DFT results

compound & symmetry & theory & result \\
\hline
La$_2$SeS$_2$ & P$\bar{3}$m1 & r2SCAN & unit cell volume 141.1 Å³; number of formula units Z 1 \\
galena (PbS) & Fm-3m & AM05 & unit-cell volume (8 atoms) 206.7 Å³ \\
Hf$_3$TaSn$_2$ & P$\bar{3}$m1 & r2SCAN & unit cell volume (6 atoms) 123.5 Å³ \\
Hf2Ni2AlAs & I-42d & MACE-MPA-0 (machine-learned potential) & volume of the unit cell 406.3 Å³; number of formula units Z 4 \\
Zr$_2$TaCN & C2 & MACE-MPA-0 (machine-learned potential) & unit cell volume 281.5 Å³; number of atoms in the cell 20 \\
fcc Pt & - & WC & cell volume V 60.97 Å³; number of atoms in the cell 4 \\
Sr$_4$CoO$_5$ & P2$_1$/m & r²SCAN+U & volume of the unit cell 322.6 Å³; number of formula units Z 2 \\
SrCu2Ga2 & P4/nmm & MACE-MPA-0 (machine-learned potential) & unit-cell volume 193.9 Å³; number of formula units Z 2 \\
Yb & Fm$\bar{3}$m & OFR2 & cell volume (4 atoms) 133.0 Å³ \\
Zn2PAt & I-42d & PET-MAD-S 1.6+D3(BJ) (machine-learned potential) & unit cell volume (16 atoms) 416.6 Å³; volume per atom 26.04 Å³ \\
Ni2In-type Zr$_2$Al & - & r²SCAN-L & unit cell volume (6 atoms) 122.9 Å³ \\
Cs3K2AuAs2 & R-3m & HSE06 & volume of the unit cell (hexagonal axes) 890.3 Å³; number of formula units Z 3 \\